Simulation summary

With r2SCAN, we obtain for Mg5ZnO6 in C2/m an elastic constant C<sub>44</sub> of 110 GPa, an elastic constant C<sub>55</sub> of 110 GPa, an elastic constant C<sub>66</sub> of 128 GPa, an elastic constant C<sub>15</sub> of 24.3 GPa, an elastic constant C<sub>25</sub> of -23.7 GPa and an elastic constant C<sub>35</sub> of 0.2 GPa.
Calculations on tetragonal Rh<sub>4</sub>Zn<sub>3</sub>Sb in I4/mmm, #139 with PET-MAD-S 1.6 (machine-learned potential) yield an E<sub>form</sub> of -0.5 eV per atom.